Simulation summary

Task: estimate the r²SCAN result for V2O2IBr3 (P1) (remark: another spin order may be lower).
Answer: net magnetic moment 2.0 μB/formula unit

Task: estimate the r²SCAN result for B1 N1 Zr3 (Cmcm).
Answer: net magnetic moment 0.00 μB/formula unit

Q: What does r²SCAN give for Ga1 N4 Ti8 (I4/m)?
A: The net magnetic moment is 0.00 μB/formula unit.

Task: estimate the r²SCAN result for Nd3 Te2 Tl1 (C2/m) (remark: 4f moments left out).
Answer: net magnetic moment 0.00 μB/formula unit

Q: What does r²SCAN give for Mn2 Si2 Tb1 (I4/mmm) (remark: not the ground state; doubtful: the cell isn't fully relaxed)?
A: The net magnetic moment is 10.55 μB/formula unit.

Task: estimate the r²SCAN result for Cu1 Si1 Zr1 (I4/mmm).
Answer: net magnetic moment 0.00 μB/formula unit

Q: What does r²SCAN give for Nb1 O6 Sb1 Ti1 (P-1)?
A: The net magnetic moment is 0.00 μB/formula unit.

Q: What does HSE06 give for Cu2 Gd1 In1 (Fm-3m) (remark: other calculations of this phase find no net moment)?
A: The net magnetic moment is 7.10 μB/formula unit.